DFT results

At the hybrid DFT (HSE06) level, substitutional Mn on the Hf site in non-crystalline HfO2 (averaged over sites) (remark: this method failed its lab check; a learned potential made the glass) shows a (+/0) level relative to the valence band maximum of 1.23 eV, a (+/0) level's depth below the conduction band minimum of 4.39 eV, a (0/-) level relative to the valence band maximum of 1.68 eV, a (0/-) level's depth below the conduction band minimum of 3.93 eV, a (-/2-) level relative to the valence band maximum of 2.83 eV and a (-/2-) level's depth below the conduction band minimum of 2.78 eV.